DFT results

[SOGGA] orthorhombic Ta3W13 [Amm2], neutral interstitial C, 32-atom simulation cell: D(E) averaged from about 0.4 eV below to about 0.4 eV above EF = 0.417 states/eV per atom
[DFT (LDA)] SrGaSi [I41md]: D(E) averaged from about 0.4 eV below to about 0.4 eV above EF = 0.444 states/eV per atom
[DFT (LDA)] hexagonal ordered V2Al0.5In0.5C [P-6m2], superlattice period 1 + 1: D(E) averaged from about 0.4 eV below to about 0.4 eV above EF = 0.625 states/eV per atom
[DFT-PBEsol] hexagonal NbNiSn [P63/mmc], neutral Ni-site vacancy, 36-atom simulation cell: D(E) averaged from about 0.4 eV below to about 0.4 eV above EF = 0.871 states/eV per atom